wurtzite BP (P63mc) (+1% biaxial strain in the (0001) plane) was studied in DFT (PBE), where its energy relative to the unstrained cell equals 3.178 meV/atom and its mean in-plane stress, positive in tension equals 4.379 GPa.
CsO (#71) (-1.2% biaxial strain in the (001) plane) was studied in BLYP+D3, where its energy relative to the unstrained cell equals 0.982 meV/atom and its mean in-plane stress, positive in tension equals -0.471 GPa.
Within Stillinger-Weber (force field), zinc-blende ZnSe (F-43m) (+2% uniaxial strain along [001], other dimensions held) is found to have an energy relative to the unstrained cell of 2.650 meV/atom and a uniaxial stress, positive in tension of 1.877 GPa.
Ga5AlP6 (#156) (-1% biaxial strain in the (0001) plane) was studied in PET-OMat-S (machine-learned potential), where its energy relative to the unstrained cell equals 2.318 meV/atom and its mean in-plane stress, positive in tension equals -1.838 GPa.
BN (F-43m) (-2% uniaxial strain along [110]) was studied in PBE+D3(BJ), where its energy relative to the unstrained cell equals 7.082 meV/atom and its uniaxial stress, positive in tension equals -19.29 GPa.
β-cristobalite SiO2 (#122) (-4.5% biaxial strain in the (110) plane, other dimensions held) was studied in BKS (force field), where its energy relative to the unstrained cell equals 14.10 meV/atom and its mean in-plane stress, positive in tension equals -2.946 GPa.
Within EAM (force field), δ-Al3Ni2 (#164) (+2% uniaxial strain along [0001]) is found to have an energy relative to the unstrained cell of 1.617 meV/atom and a uniaxial stress, positive in tension of 1.617 GPa.
Within DFT (r2SCAN), SnSi3 (P-4m2) (-2.4% uniaxial strain along [100]) is found to have an energy relative to the unstrained cell of 5.977 meV/atom and a uniaxial stress, positive in tension of -3.467 GPa.
ordered Ga0.5Al0.5Sb (#115) (-2% biaxial strain in the (001) plane) was studied in RPBE, where its energy relative to the unstrained cell equals 6.312 meV/atom and its mean in-plane stress, positive in tension equals -1.643 GPa.
Within PET-OMAD-S (machine-learned potential), NaYSe2 (#166) (-2.4% biaxial strain in the (0001) plane) is found to have an energy relative to the unstrained cell of 8.641 meV/atom and a mean in-plane stress, positive in tension of -2.343 GPa.
cubic BAs (F-43m) (+3.6% uniaxial strain along [111]) was studied in DFT (LDA), where its energy relative to the unstrained cell equals 17.41 meV/atom and its uniaxial stress, positive in tension equals 11.38 GPa.
zinc blende InP (+1.5% biaxial strain in the (111) plane) was studied in Vashishta (force field), where its energy relative to the unstrained cell equals 4.533 meV/atom and its mean in-plane stress, positive in tension equals 1.876 GPa.
cubic Ca3PCl3 (+3% biaxial strain in the (001) plane) was studied in DFT (LDA), where its energy relative to the unstrained cell equals 15.82 meV/atom and its mean in-plane stress, positive in tension equals 3.161 GPa.
rocksaline MgMoN2 (-2% biaxial strain in the (0001) plane) was studied in PET-MAD-S 1.6 (machine-learned potential), where its energy relative to the unstrained cell equals 16.01 meV/atom and its mean in-plane stress, positive in tension equals -13.83 GPa.
half-Heusler HfNiSn (+1.2% biaxial strain in the (001) plane) was studied in revPBE, where its energy relative to the unstrained cell equals 5.449 meV/atom and its mean in-plane stress, positive in tension equals 3.058 GPa.
K2PdBr4 (#123) (+2% uniaxial strain along [001]) was studied in DFT (PBEsol), where its energy relative to the unstrained cell equals 0.642 meV/atom and its uniaxial stress, positive in tension equals 0.345 GPa.
hexagonal graphite (C) (-1% biaxial strain in the (0001) plane) was studied in r2SCAN+rVV10, where its energy relative to the unstrained cell equals 7.404 meV/atom and its mean in-plane stress, positive in tension equals -13.61 GPa.
Within DFT (LDA), Nowotny–Juza LiZnN (+3% biaxial strain in the (111) plane, other dimensions held) is found to have an energy relative to the unstrained cell of 16.59 meV/atom and a mean in-plane stress, positive in tension of 8.947 GPa.
Within PET-OMat-S (machine-learned potential), hexagonal diamond Si (#194) (-1.5% biaxial strain in the (10-10) plane) is found to have an energy relative to the unstrained cell of 6.114 meV/atom and a mean in-plane stress, positive in tension of -3.193 GPa.
Within PET-OMAD-S+D3(BJ) (machine-learned potential), InGaPSb (Pmm2) (-1.6% biaxial strain in the (001) plane) is found to have an energy relative to the unstrained cell of 3.120 meV/atom and a mean in-plane stress, positive in tension of -1.226 GPa.
Within LAK, GaSb-I (-3% uniaxial strain along [001]) is found to have an energy relative to the unstrained cell of 6.149 meV/atom and a uniaxial stress, positive in tension of -1.995 GPa.
CuPt-ordered In0.5Ga0.5Sb (#160) (-2.25% biaxial strain in the (0001) plane, other dimensions held) was studied in DFT (PBE), where its energy relative to the unstrained cell equals 11.07 meV/atom and its mean in-plane stress, positive in tension equals -2.444 GPa.
Within CHGNet 0.3.0 (machine-learned potential), CrB-type NiB (-1.2% biaxial strain in the (100) plane) is found to have an energy relative to the unstrained cell of 1.484 meV/atom and a mean in-plane stress, positive in tension of -2.426 GPa.
3C-Ag (+1.5% biaxial strain in the (001) plane) was studied in SevenNet-l3i5 (machine-learned potential), where its energy relative to the unstrained cell equals 1.543 meV/atom and its mean in-plane stress, positive in tension equals 0.870 GPa.
Within DFT (PBE), layered alpha-LiAlO2 (-0.8% biaxial strain in the (11-20) plane) is found to have an energy relative to the unstrained cell of 1.120 meV/atom and a mean in-plane stress, positive in tension of -2.756 GPa.
ordered Si0.5Sn0.5 (#187) (-2.4% biaxial strain in the (0001) plane) was studied in GFN1-xTB (tight binding), where its energy relative to the unstrained cell equals 9.883 meV/atom and its mean in-plane stress, positive in tension equals -2.351 GPa.
CdCl2-type CdBr2 (#166) (+2.4% biaxial strain in the (0001) plane) was studied in PET-OMat-S+D3(BJ) (machine-learned potential), where its energy relative to the unstrained cell equals 5.528 meV/atom and its mean in-plane stress, positive in tension equals 1.222 GPa.
antifluorite Mg2Sn (Fm-3m) (+2% biaxial strain in the (001) plane, other dimensions held) was studied in PET-OMat-S (machine-learned potential), where its energy relative to the unstrained cell equals 5.192 meV/atom and its mean in-plane stress, positive in tension equals 1.651 GPa.
Within rigid-ion Morse (force field), rutile SnO2 (#136) (+0.75% biaxial strain in the (001) plane) is found to have an energy relative to the unstrained cell of 1.718 meV/atom and a mean in-plane stress, positive in tension of 3.008 GPa.
Within Stillinger-Weber (force field), zinc blende CdTe (#216) (-1.5% biaxial strain in the (001) plane) is found to have an energy relative to the unstrained cell of 2.312 meV/atom and a mean in-plane stress, positive in tension of -0.728 GPa.
Within DFT (r2SCAN), GaBAs2 (P-4m2) (-2.4% biaxial strain in the (001) plane) is found to have an energy relative to the unstrained cell of 13.19 meV/atom and a mean in-plane stress, positive in tension of -5.060 GPa.
BaCdAsF (#129) (+3% uniaxial strain along [001]) was studied in MACE-MPA-0 (machine-learned potential), where its energy relative to the unstrained cell equals 2.366 meV/atom and its uniaxial stress, positive in tension equals 1.061 GPa.